Calculated properties

compound & symmetry & method & result \\
\hline
AlCGd & #63 & r2SCAN meta-GGA & crystallographic density D_x 6.50 g/cm^3; energy relative to competing phases 14 meV per atom; cohesive energy 5.51 eV atom⁻¹; density of states at the Fermi energy 0.12 per eV per atom \\
Li4SrP2 & R-3m & r2SCAN meta-GGA & crystallographic density D_x 2.36 g/cm^3; energy relative to competing phases -13 meV per atom; cohesive energy 3.09 eV atom⁻¹ \\
O4RuY & #13 & r2SCAN meta-GGA & crystallographic density D_x 5.84 g/cm^3; cohesive energy 5.91 eV atom⁻¹ \\
BiIO2Sr & #63 & r2SCAN meta-GGA & crystallographic density D_x 6.48 g/cm^3; cohesive energy 4.22 eV atom⁻¹ \\